Calculated properties

formula, space group, method, result
B2O3, P3121, r2SCAN, unit cell volume 912.6 Å³; number of atoms in the cell 45; volume per atom 20.28 Å³
Au7V, I4/mmm, r2SCAN, unit cell volume 276.4 Å³; number of atoms in the cell 16
SrAgP, P-6m2, SevenNet-0 (machine-learned potential), unit cell volume 71.94 Å³; number of atoms in the cell 3
Pd2MnLiO6, C2/m, r2SCAN+U, unit cell volume 231.2 Å³; number of formula units Z 2